{"formula": "a-GeAsSbSe (atomic ratio Ge:As:Sb:Se = 17:9:13:61)", "xc": "r²SCAN with HSE06's shift", "remark": "a learned potential made the glass", "refractive index at 1550 nm": 2.770}